Computed values

With HLE16, we obtain for the point defect P$_{Te}$ in ordered CdS$_{0.625}$Se$_{0.125}$Te$_{0.25}$ [Pmm2, No. 25] (1 in 4) (remark: doubtful) a computed largest energy gap near the Fermi level of 1.324 eV. With DFT-r2SCAN, we obtain for Zn$_2$VO$_5$H [Pnma, No. 62] an E$_{hull}$ of 0.0 meV atom⁻¹, a cohesive energy per atom of 4.61 eV atom⁻¹ and a crystallographic density D$_x$ of 4.50 g/cm^3. With DFT-r2SCAN, we obtain for AlGaCa [P6$_3$mc, No. 186] a (ρλ)_max (worst transport axis) of 110 ×10⁻¹⁶ Ω m². Calculations on Nb$_5$O$_8$F$_7$ [C2/m, No. 12] with r²SCAN+rVV10 yield a mean atomic volume of 15.3 Å3/atom. With DFT-r2SCAN, we obtain for Ga$_5$Ge [Cmmm, No. 65] a Bader partial charge averaged over Ga sites of 0.05 e and a Bader partial charge averaged over Ge sites of -0.25 e. Calculations on Cr$_3$CoMg$_2$S$_8$ [R-3m, No. 166] (at 600 K) with DFT-r2SCAN yield a median mean free path Λ of thermal energy carriers of 60 nm, a median heat-carrier speed of 3.4 km/s and a median lifetime of heat-carrying phonons of 14 ps. Calculations on Pb3SnHg2Te6 [P3m1] with AM05 yield an enthalpy of formation of -0.28 eV atom⁻¹. With r²SCAN+rVV10, we obtain for CsBaVS4 [Pnma] (at 300 K) a percentage ratio of third-order to harmonic forces under classical thermal sampling of 18, a 100 × τ$_{4ph}$⁻¹/τ$_{total}$⁻¹ for heat-carrying modes of 17 and a coherence contribution to lattice thermal conductivity in percent of 21. Calculations on C6H8AgN3O2 [P21, No. 4] with r²SCAN+rVV10 yield a computed E$_g$ (direct) of 4.22 eV. Calculations on K3AgMg2Cl9 [C2/m] with r²SCAN+rVV10 yield a VB1–VB2 splitting in the spin channel of the VBM of 0.00 eV. With DFT-r2SCAN, we obtain for PbCs$_2$F$_4$ [I4/mmm, No. 139] an electron effective mass in the ab plane of 0.46 m_e and an electron mass parallel to the c-axis of 1.1 m_e. Calculations on GaInAu$_2$Ca [P4/nmm, No. 129] with DFT-r2SCAN yield a (ρλ)_max (worst transport axis) of 49.7 ×10⁻¹⁶ Ω m². With DFT-r2SCAN, we obtain for YTl$_2$CsF$_6$ [R-3, No. 148] a shortest Y–F bond length of 2.18 Å, a shortest Tl–F bond length of 2.76 Å and a shortest Cs–F bond length of 2.96 Å. Calculations on GaSbO4 [P21/c] with DFT-r2SCAN yield an enthalpy of formation of -1.79 eV atom⁻¹. With DFT-r2SCAN, we obtain for GaMo$_5$Nb$_6$ [Immm, No. 71] an imaginary part of the interband dielectric function at 3 eV of 22 and an imaginary part of the interband dielectric function at 5 eV of 16. Calculations on K3PS3 [R3m] with SevenNet-l3i5 (machine-learned potential) yield a second-order elastic constant C$_{11}$ of 16.98 GPa, a second-order elastic constant C$_{12}$ of 5.00 GPa, a second-order elastic constant C$_{13}$ of 13.70 GPa, a second-order elastic constant C$_{33}$ of 43.56 GPa and a second-order elastic constant C$_{44}$ of 1.18 GPa. With DFT-r2SCAN, we obtain for Ti6Ga5Al [C2/m] a CIELAB lightness L* of 74, a colour parameter a* of 1, a b* of 1 and a CIELAB chroma C* of 1. With DFT-r2SCAN, we obtain for IrRhSrO$_6$ [P312, No. 149] a mean vibrational wavenumber of the Sr sublattice of 121 cm⁻¹, a mean vibrational wavenumber of the Rh sublattice of 250 cm⁻¹, a mean vibrational wavenumber of the Ir sublattice of 187 cm⁻¹ and a mean vibrational wavenumber of the O sublattice of 433 cm⁻¹. Calculations on the orthorhombic SrCaSi (001)/orthorhombic FeP$_2$ (010) interface with r²SCAN+rVV10 with HSE06 band edges yield a valence-band offset (SrCaSi minus FeP$_2$) of 0.68 eV and a conduction-band offset (SrCaSi minus FeP$_2$) of -0.09 eV. With r²SCAN+D3(BJ), we obtain for C$_{16}$H$_{12}$N$_8$Se$_2$ [P-1, No. 2] (at 3 GPa) (remark: doubtful) a direction-averaged hole mass m$_h$ (harmonic mean) of 2.821 m_e. With rVV10, we obtain for TeSe$_2$ [C2, No. 5] (remark: doubtful: it relaxed to a cell whose proportions differ from the given one's by over 8%) a wavenumber of the lowest-lying optical phonon at the Brillouin zone centre (negative if imaginary) of 99.58 cm⁻¹. With r²SCAN+rVV10, we obtain for Cs$_2$Te [Pnma, No. 62] a mean atomic volume of 48.6 Å3/atom. As measured, Li2O (Fm-3m) has a Young's modulus of 140 GPa (ceramic). With DFT-r2SCAN, we obtain for α-Li$_2$O a shear modulus G of 76 GPa and an E of 177 GPa. With DFT-r2SCAN, we obtain for SnBa [Cmcm, No. 63] an unscreened Drude plasma energy of 1.66 eV, a minimum principal-axis bare plasma energy ħω_p,min of 0.80 eV, a lowest plasmon frequency of 9.95 eV, a solar energy absorption of an opaque layer of 60 %, a T$_{vis}$ of a 10 nm film of 32 % and a hyperbolic spectral bandwidth Δ(ħω) of 0.00 eV. With DFT-r2SCAN, we obtain for the (10-10) surface plane of Al$_2$YGe$_2$ [P-3m1, No. 164] (terminated by a half layer of Y over AlGe) a surface energy σ of 1.09 J/m2. Calculations on Ti$_2$Hf$_2$CN$_3$ [P-3m1, No. 164] (on the lattice of Hf2Zr2CN3) with HSE03 yield a computed bandgap of 0.00 eV. With r²SCAN+rVV10, we obtain for C$_2$H$_9$BKN [P2$_1$/c, No. 14] a second-order elastic constant C$_{46}$ of -0.9 GPa. With vdW-DF2, we obtain for YbB$_6$ [Pm-3m, No. 221] an enthalpy of formation of -0.43 eV atom⁻¹. With r²SCAN+rVV10, we obtain for C$_{14}$H$_{14}$O$_2$S$_2$ [P-1, No. 2] a Bader partial charge averaged over C sites of 0.09 e, a Bader partial charge averaged over H sites of 0.06 e, a Bader partial charge averaged over O sites of -1.16 e and a Bader partial charge averaged over S sites of 0.09 e. Calculations on the (C$_{N}$–Sc$_{Al}$) defect complex in AlN with PBE0 yield a complex binding energy (energy released on pairing) for (C$_{N}$-Sc$_{Al}$)$^{3+}$ formed from C$_{N}^{3+}$ + Sc$_{Al}^{0}$ of 0.84 eV, a complex binding energy (energy released on pairing) for (C$_{N}$-Sc$_{Al}$)$^{0}$ formed from C$_{N}^{0}$ + Sc$_{Al}^{0}$ of 0.43 eV and a complex binding energy (energy released on pairing) for (C$_{N}$-Sc$_{Al}$)$^{-}$ formed from C$_{N}^{-}$ + Sc$_{Al}^{0}$ of -0.07 eV. Calculations on the point defect Ge$_{B}$ in LaSiBO$_5$ [P3$_1$, No. 144] with r²SCAN with HSE06 band edges yield a zero-phonon energy for electron capture at a centre of charge 0 of 3.78 eV, a Franck–Condon shift for electron capture at charge 0 of 1.73 eV, a mean phonon energy ħω for electron capture at q = 0 of 67 meV, a lower bound on the Huang–Rhys factor S for electron capture in charge state 0 of 25.9 and an emission maximum assuming radiative electron capture by a center of charge 0 of 2.05 eV. Calculations on InYBa$_2$Te$_5$ [Cmc2$_1$, No. 36] with r²SCAN+rVV10 yield a dE_g/dP of -29.2 meV/GPa, a computed dE_g/d ln V of 0.94 eV, a computed direct-gap volume deformation potential a$_V$ of 0.94 eV and a bulk modulus (K) of 32.2 GPa.